DFT results

## cubic TlRuO3 (Fd-3m)
DFT-r2SCAN results
net moment per formula unit: 0.00 μB

## trigonal Ti3CN2 (P-3m1)
DFT-r2SCAN results
total spin moment per formula unit: 0.00 μB

## hexagonal Ba3VCr2O9 (P6_3/mmc)
DFT-r2SCAN results
remark: another spin order may be lower
net magnetic moment: 5.00 μB per formula unit

## CsCaGeSe3 (P-31m)
DFT-PBE results
magnetic moment per formula unit: 0.00 μB

## double perovskite Sr2InSbO6
DFT-r2SCAN results
magnetic moment per formula unit: 0.00 μB

## trigonal VAlBi (P3_112)
AM05 results
remark: another spin order may be lower
total magnetic moment per formula unit: 0.53 μB

## monoclinic Co2RhO4 (Cm)
PBE+U results
remark: another spin order may be lower
magnetic moment per formula unit: 5.00 μB

## monoclinic NiCoMnSe3 (P2_1/m)
r2SCAN+rVV10 results
magnetic moment: 0.00 μB/formula unit